DFT results

We ran r2SCAN on HgCd2Sn2Te5 [Imm2, no. 44] (in the unit cell of HgPb2Sn2Te5) and found that its lowest optical phonon at the zone centre (negative if imaginary) is -32.12 cm⁻¹. We ran SevenNet-0 (machine-learned potential) on H4FeO2Br2 [C2/m] (remark: doubtful: it relaxed to a cell whose proportions differ from the given one's by over 8%) and found that its lowest optical phonon at the zone centre (negative if imaginary) is 29.20 cm⁻¹. When MgCdHg2Se4 [I-42m, no. 121] (+1.6% strain applied along the [100] axis) is calculated with LDA, the lowest optical phonon at the zone centre (negative if imaginary) is 16.18 cm⁻¹. When barium indate [P4/mmm, no. 123] is calculated with MACE-MPA-0 (machine-learned potential), the lowest optical phonon at the zone centre (negative if imaginary) is 38.59 cm⁻¹. When MgY2SiN4 [I-42m] is calculated with PBEsol, the lowest optical phonon at the zone centre (negative if imaginary) is 166.3 cm⁻¹, the mean electronic relative permittivity is 6.225, the long-wavelength refractive index (mean over directions) is 2.495 and the birefringence (extraordinary less ordinary index) is 0.073. We ran LDA on NbMo [Imma, no. 74] and found that its lowest optical phonon at the zone centre (negative if imaginary) is 187.3 cm⁻¹. When Cd4PbS5 [I4/mmm, no. 139] is calculated with PBEsol, the lowest optical phonon at the zone centre (negative if imaginary) is 35.40 cm⁻¹. We ran optB88-vdW on ZrSnO4 [Cmmm] and found that its lowest optical phonon at the zone centre (negative if imaginary) is 115.4 cm⁻¹.